Calculated properties

At the DFT (r2SCAN) level, Ta3Mo (Fm-3m) shows a ρ of 15.33 g/cm3, an E_compound − E_competing phases of 58 meV per atom, a cohesion energy of 7.44 eV per atom and a density of states at the Fermi level of 1.01 per eV per atom.